Calculated properties

At the PBEsol level, GaIn₆N₈Sc (P3m1, #156) shows a calculated band gap of 0.26 eV.

At the r2SCAN level, Au₆Cu₅In₄Pd (Fmmm, #69) (remark: doubtful) shows a density of states N(E) averaged over approximately EF ± 0.4 eV of 0.328 states/eV per atom and a Pd₃Au₃In₂–Cu₃Au₃In₂ mixing energy (Pmmm endmembers as reference) of 3.515 meV per atom.

At the r2SCAN level, a (210)-oriented half-Heusler CoMnSb surface (F4̄3m, #216) shows a work function Φ of 4.42 eV.

According to r2SCAN+rVV10, ZrSe₃ (001)/MgO (100) has a work of interfacial separation of 0.341 J m⁻², a shortest distance across the interface of 3.24 Å and an interface dipole of 0.00423 eV.

According to HSE06, Hf2Co2Cu (P4/mbm) (remark: doubtful: it relaxed to a cell whose proportions differ from the given one's by over 8%) has a formation energy of 0.00 eV atom⁻¹.

According to r2SCAN+U, CrNO₅Ta₂ (P2₁, #4) has an n-type DOS effective mass of 1.9 m0, an effective density of states in the conduction band at 300 K of 6.4e+19 cm^-3, an energy separation to the next conduction band of the same spin of 0.48 eV, an effective mass of holes of 4.2 m0, a density of states effective mass of holes of 7.5 m0 and an effective density of states in the valence band at 300 K of 5.2e+20 cm^-3.

According to r2SCAN+rVV10, Bi₄CaMg₅ (P3̄m1, #164) has a B0 of 41 GPa.

According to r2SCAN+U, MgMnO₃ (Pnma, #62) (at T = 300 K) has a phonon thermal conductivity (κph) of 7.2 W m⁻¹ K⁻¹, an isotopically pure lattice thermal conductivity of 7.3 W m⁻¹ K⁻¹, a κ_lat (grain size 100 nm) of 5.1 W m⁻¹ K⁻¹, a lattice component of thermal diffusivity of 2.2 mm²/s, a constant-volume heat capacity of 3.30 MJ/(m³ K) and a heat-capacity-weighted phonon–phonon linewidth in per cent of frequency of 2.2.